{"compound": "La4Pt3Ga intermetallic", "space_group": "Pmm2", "method": "DFT (r2SCAN)", "energy above the convex hull [meV atom⁻¹]": 27, "E_coh [eV atom⁻¹]": 5.55, "DOS at E_F [per eV per atom]": 0.74, "γ_band [mJ/(mol K²)]": 14.00, "volumetric mass density [g/cm^3]": 9.67, "formation energy per atom including spin-orbit coupling [eV atom⁻¹]": -1.077}